DFT results

triclinic Rb2NaNpF6 [No. 2] was studied in r²SCAN, where its neptunium site moment equals 3.42 μB.
hexagonal Zr5Rh3 [No. 193] was studied in r²SCAN, where its worst-axis ρ_0λ equals 26.3 ×10⁻¹⁶ Ω m².
Within r²SCAN, orthorhombic SrY2S4 [No. 62] (T = 300 K) is found to have a size of cubic forces relative to harmonic forces in per cent for classical thermal motion of 17, a four-phonon scattering as a percentage of all scattering of heat-carrying phonons of 11 and a coherence contribution to lattice thermal conductivity in percent of 10.
hexagonal Ti3GeN2 [No. 194] was studied in GGA-PBEsol, where its electron-phonon resistivity at 300 K equals 36.2 micro-ohm cm.